First-principles data

At the HISS level, Ca₃AgIn₂ (P4/mmm) shows a volume of the unit cell (6 atoms) of 168.5 Å³ and a volume per atom of 28.09 Å³.
According to DFT (r2SCAN), Ni₅Zn₃Ga₂ (Cmmm) has a unit cell volume of 234.2 Å³, a number of formula units Z of 2 and a volume per atom of 11.71 Å³.
According to hybrid DFT (HSE06), Mg₄BiSbP₂O₁₂ (Amm2) has a unit cell volume (Z = 2) of 489.2 Å³.
At the HSE06+D3 level, Li₂H₆PtO₆ (P-3) shows a unit cell volume (Z = 1) of 109.0 Å³.
At the PET-MAD-S 1.6 (machine-learned potential) level, CdSnS₂ (P6₃mc) shows a volume of the conventional unit cell of 212.4 Å³, a number of atoms in the cell of 8 and a volume per atom of 26.55 Å³.
According to vdW-DF-cx, Pd2ZrIn (Fm-3m) has a volume of the conventional unit cell (Z = 4) of 280.2 Å³ and a volume per atom of 17.51 Å³.
According to DFT (LDA), Ba₂HgO₂I₂ (C2/m) has a conventional cell volume of 377.2 Å³ and a number of atoms in the cell of 14.
According to SevenNet-0 (machine-learned potential), Au₂Se₃ (Fdd2) (remark: doubtful: it relaxed to a cell whose proportions differ from the given one's by over 8%) has a cell volume (Z = 8) of 1043 Å³ and a volume per atom of 26.07 Å³.
At the DFT (r2SCAN) level, FeB-type MnB (Pnma) shows a unit cell volume of 66.57 Å³, a number of atoms in the cell of 8 and a volume per atom of 8.321 Å³.
According to HSEsol, SrCaAl (P4/nmm) has a unit cell volume (Z = 2) of 211.6 Å³.
According to BEEF-vdW, Ta₃As (Pm-3n) has a volume of the unit cell of 137.7 Å³ and a number of formula units Z of 2.
According to PBEsol+D3, LiRb₂TeF (P4/mmm) has a cell volume V (Z = 1) of 137.1 Å³ and a volume per atom of 27.42 Å³.
According to r2SCAN+rVV10, TiCoNi2Sb4 (P2/m) has a unit cell volume of 145.6 Å³ and a number of formula units Z of 1.
At the DFT (r2SCAN) level, Cd₄HgSeTe₄ (I-4m2) shows a cell volume of 678.8 Å³, a number of formula units Z of 2 and a volume per atom of 33.94 Å³.
At the DFT (LDA) level, Ga3Al2N5 (I-4m2) shows a unit cell volume (20 atoms) of 215.9 Å³.
According to DFT-PBEsol, hcp Li (P63/mmc) has a unit-cell volume (2 atoms) of 40.45 Å³ and a volume per atom of 20.23 Å³.
At the PET-OMat-S (machine-learned potential) level, CaIrO3-type Fe₂O₃ shows a cell volume V of 198.4 Å³ and a number of formula units Z of 4.
According to DFT (r2SCAN), Pd₆PtZn₂ (P4₂/mnm) has a cell volume V (18 atoms) of 263.2 Å³ and a volume per atom of 14.62 Å³.
According to r2SCAN+rVV10, Ba2AgAsS (P63/mmc) has a cell volume of 294.8 Å³, a number of atoms in the cell of 10 and a volume per atom of 29.48 Å³.
According to r2SCAN+rVV10, NdBN3H3 (P63/m) has a cell volume V of 170.2 Å³ and a number of formula units Z of 2.
At the DFT-PBEsol level, K2NiF4-type Rb₂MnF₄ (remark: not the ground state) shows a cell volume (Z = 2) of 245.2 Å³.
At the DFT (r2SCAN) level, Cu₃Ir₄Ge₂ (P-3m1) shows a cell volume V (Z = 1) of 119.3 Å³.
According to DFT (LDA), CaSbO2Cl (P21/m) has a unit cell volume of 181.9 Å³, a number of atoms in the cell of 10 and a volume per atom of 18.19 Å³.
According to DFT-PBEsol, Li2CuO2 (Immm) has a volume of the unit cell (10 atoms) of 96.82 Å³.